Q: What does DFT (r2SCAN) give for TaNbSi2As2 [P4mm] (remark: metallic, and in good metals electrons carry most of the heat)?
A: The electronic thermal conductivity by Wiedemann Franz at 300 K is 15 W/(m K), the bulk over shear modulus is 1.55, the longitudinal sound speed is 6.10 km/s, the transverse sound speed is 3.59 km/s, the mean sound speed is 3.98 km/s, the Debye temperature is 469 K and the minimum lattice thermal conductivity is 1.2 W/(m K).